the Al/AlP (110) interface was studied in r²SCAN with HSE06 band edges (remark: this method failed a lab check: a barrier's change between two contacts on one III–V crystal; this method failed a lab check: a barrier's change between two nitrides or other such compounds on Si or Ge), where its E<sub>c</sub> − E<sub>F</sub> at the interface equals 0.69 eV and its E<sub>F</sub> − E<sub>v</sub> at the interface equals 1.57 eV.
the FeSn/3C-SiC (001) interface was studied in r²SCAN with HSE06 band edges (remark: this method failed its lab check), where its E<sub>c</sub> − E<sub>F</sub> at the interface equals 0.39 eV and its E<sub>F</sub> − E<sub>v</sub> at the interface equals 1.83 eV.